First-principles data

crystal & space group & theory & result \\
\hline
Sc6Mn2Sb & Immm & r²SCAN & number of 5p electrons per antimony atom in filled states 4.0; DOS-weighted average of E − EF over occupied Sb 5p states -3.47 eV \\
hexagonal CaLaCu4Si2 & No. 187 & r²SCAN & number of 3p electrons per silicon atom in filled states 3.6; DOS-weighted average of E − EF over occupied Si 3p states -3.26 eV \\
orthorhombic LaY2Pt2AgIn3 & No. 38 & r²SCAN & number of 5d electrons per lanthanum atom in filled states 2.2; DOS-weighted average of E − EF over occupied La 5d states -2.51 eV; number of 4f electrons per lanthanum atom in filled states 0.2; DOS-weighted average of E − EF over occupied La 4f states -1.89 eV; number of 4d electrons per yttrium atom in filled states 2.0; DOS-weighted average of E − EF over occupied Y 4d states -2.44 eV \\
tetragonal ZrPd5Ga2 & No. 139 & r²SCAN & number of 4p electrons per gallium atom in filled states 2.2; DOS-weighted average of E − EF over occupied Ga 4p states -4.42 eV \\
Ti4WIr3 & I4/mmm & r²SCAN & number of 3d electrons per titanium atom in filled states 2.8; DOS-weighted average of E − EF over occupied Ti 3d states -2.94 eV; number of 5d electrons per tungsten atom in filled states 5.3; DOS-weighted average of E − EF over occupied W 5d states -2.28 eV; number of 5d electrons per iridium atom in filled states 7.9; DOS-weighted average of E − EF over occupied Ir 5d states -4.00 eV \\
monoclinic CsAg2AtCl2 & No. 11 & r²SCAN+rVV10 & number of 5p electrons per cesium atom in filled states 6.0; normalized first moment of the occupied Cs 5p projected density of states about the VBM -6.97 eV; number of 4d electrons per silver atom in filled states 9.9; normalized first moment of the occupied Ag 4d projected density of states about the VBM -2.69 eV; number of 6p electrons per astatine atom in filled states 5.3; normalized first moment of the occupied At 6p projected density of states about the VBM -1.65 eV \\
Li2SiSe3 & Cmc21 & r²SCAN & number of 3p electrons per silicon atom in filled states 2.2; number of 4p electrons per selenium atom in filled states 4.8; normalized first moment of the occupied Se 4p projected density of states about the VBM -1.81 eV \\
La2Pd2Sb & P4/mbm & r²SCAN & number of 5s electrons per antimony atom in filled states 1.6; DOS-weighted average of E − EF over occupied Sb 5s states -9.48 eV; number of 5p electrons per antimony atom in filled states 3.6; DOS-weighted average of E − EF over occupied Sb 5p states -2.67 eV \\